r2SCAN gives MgHf2Ti3N6 (C2/m) an energy above hull of 41 meV/atom, a cohesive energy of 6.59 eV/atom, a states at Fermi level of 0.27 per eV per atom, an unenhanced Sommerfeld coefficient of 7.7 mJ/(mol K²), a density of 8.16 g/cm³ and a formation energy with spin-orbit coupling of -1.817 eV/atom. r2SCAN gives W5RuPt4 (P4/mmm) an energy above hull of 90 meV/atom, a cohesive energy of 7.03 eV/atom, a states at Fermi level of 0.56 per eV per atom, an unenhanced Sommerfeld coefficient of 13.3 mJ/(mol K²), a density of 19.71 g/cm³ and a formation energy with spin-orbit coupling of -0.129 eV/atom. r2SCAN predicts that Sr3MgIrO6 (R-3c) has an isochoric heat capacity (50 K) of 38 J/(mol K), an isochoric heat capacity (100 K) of 107 J/(mol K), an isochoric heat capacity (200 K) of 189 J/(mol K), an isochoric heat capacity (298 K) of 227 J/(mol K), an isochoric heat capacity (600 K) of 261 J/(mol K) and an isochoric heat capacity (1000 K) of 270 J/(mol K). PET-OMAD-S (machine-learned potential) predicts that FeB-type HfSi (Pnma) has a lowest optical phonon at the zone centre (negative if imaginary) of 109.2 cm⁻¹, a mean linear thermal expansion coefficient at 300 K of 8.341 10⁻⁶/K, a mean Grüneisen parameter at 300 K of 1.628, a heat capacity at constant pressure at 300 K of 45.02 J/(mol K) and an entropy at 298.15 K of 56.38 J/(mol K).